{"compound": "HfNiGe₂Si₂", "space_group": "C2", "method": "PBE", "unit-cell volume (12 atoms) [Å³]": 189.9}
{"compound": "α-alane (AlH₃)", "method": "PET-MAD-S 1.6 (machine-learned potential)", "unit-cell volume (hexagonal axes, Z = 6) [Å³]": 204.7}
{"compound": "(H₃O)F", "space_group": "Pnma", "method": "r2SCAN+rVV10", "unit-cell volume [Å³]": 146.6, "number of formula units Z": 4}
{"compound": "Sn₃Si₂Ge₂C₃", "space_group": "Cm", "method": "r²SCAN", "unit-cell volume [Å³]": 342.2, "number of atoms in the cell": 20}
{"compound": "Ni7O8", "space_group": "C2/m", "method": "r2SCAN+U", "unit-cell volume (Z = 4) [Å³]": 570.6}
{"compound": "V2Cr2C3", "space_group": "C2/m", "method": "PBEsol", "unit-cell volume [Å³]": 133.7, "number of atoms in the cell": 14}
{"compound": "double perovskite LiLa₂ReO₆", "method": "r2SCAN+rVV10", "unit-cell volume (20 atoms) [Å³]": 245.8}
{"compound": "Ag₃OsCl₈", "space_group": "C222", "method": "r2SCAN+rVV10", "unit-cell volume [Å³]": 591.1, "number of atoms in the cell": 24}